K2OsBr6 (space group #12), (110) surface plane, 5.9-Å-thick slab by mBEEF => net moment 0.22 μB/atom
MgC2 (space group #136) by r²SCAN => net moment 0.00 μB/atom